Simulation summary

## infinite-layer nickelate GdNiO2
HSEsol results
remark: another spin order may be lower
magnetic moment: 7.98 μB per formula unit

## Rb2I3Br3 [Pmc21]
r2SCAN+rVV10 results
total magnetic moment per formula unit: 0.00 μB

## MgVN2 [P21/c]
r2SCAN+rVV10 results
remark: the magnetic order is undecided
magnetic moment: 1.0 μB per formula unit

## ZrSeF2 [P-1]
r2SCAN+rVV10 results
total magnetization: 0.00 μB per formula unit

## Ta2NbCo2Mo4 [C2/m]
GGA-PBEsol results
remark: another spin order may be lower
total magnetization: 2.22 μB per formula unit

## TiVC2 [P-3m1]
r²SCAN results
total magnetic moment: 0.00 μB per formula unit

## ScPd2Cd [Fm-3m]
r²SCAN results
total magnetization per formula unit: 0.00 μ_B

## PdBe16Sn15As32 [P-4]
r²SCAN results
net moment: 0.00 μB/formula unit

## RuPt2Ni2Co5 [P4mm]
r²SCAN results
remark: another spin order may be lower
magnetic moment: 13.77 μB per formula unit

## SrNiRh [Imma]
r²SCAN results
remark: the magnetic order is undecided
net moment per formula unit: 0.00 μB

## Na4SnP6O18 [P1]
r2SCAN+rVV10 results
net magnetic moment: 0.00 μB/formula unit

## YVSe2Te2 [P-6m2]
HSE results
magnetic moment: 0.00 μB/formula unit

## SnVO2 [Pc]
r2SCAN+U+rVV10 results
remark: the magnetic order is undecided
magnetic moment per formula unit: 0.50 μB

## FeGa [P4/mmm]
OFR2 results
total spin moment per formula unit: 0.00 μB

## Fe4STe3 [Fmm2]
DFT-LDA results
remark: another spin order may be lower
magnetic moment: 6.61 μB per formula unit

## K2EuIrO6 [Fm-3m]
r²SCAN results
total magnetic moment: 0.00 μB per formula unit

## MnRhZn2 [P4/mmm]
AM05 results
remark: another spin order may be lower
magnetic moment per formula unit: 3.94 μB

## CdAlCl4 [R-3]
r2SCAN+D4 results
net magnetic moment: 0.00 μB per formula unit

## GdTaSbO [P4/nmm]
PBEsol+U results
remark: another spin order may be lower
total magnetic moment: 6.97 μB per formula unit

## MoGaGe [P3212]
r²SCAN results
magnetic moment per formula unit: 0.00 μB

## HfMnB4 [Cmmm]
GGA-PBE results
net magnetic moment: 0.00 μB per formula unit

## Ta2CoC2 [Immm]
r²SCAN results
total magnetic moment: 0.26 μB/formula unit

## Fe2Ni6P [Cmmm]
DFT-LDA results
remark: the magnetic order is undecided
total magnetic moment: 0.00 μB per formula unit

## sillenite-type Bi12GaO20
r2SCAN+rVV10 results
magnetic moment: 0.00 μB per formula unit

## Nb2CI2 [R-3m]
r2SCAN+rVV10 results
total spin moment per formula unit: 0.00 μB

## NiPd [P-3m1]
DFT-LDA results
remark: another spin order may be lower
total magnetic moment per formula unit: 1.00 μB

## Sr2CaSi2O7 [P-421m]
r²SCAN results
magnetic moment: 0.00 μB/formula unit

## Na2Cr2SbS6 [C2/m]
r²SCAN results
total magnetization: 5.00 μB per formula unit

## CaMn2P2 [P-3m1]
TPSS results
remark: other calculations of this phase find no net moment
total magnetic moment per formula unit: 4.22 μB

## CeYAu4In2 [P4/mmm]
r²SCAN results
remark: doubtful; another spin order may be lower
magnetic moment: 0.98 μB per formula unit

## V2NH [R-3m]
r²SCAN results
net magnetic moment: 0.00 μB/formula unit

## LiBaSeF [P4/nmm]
r2SCANh results
magnetic moment: 0.00 μB/formula unit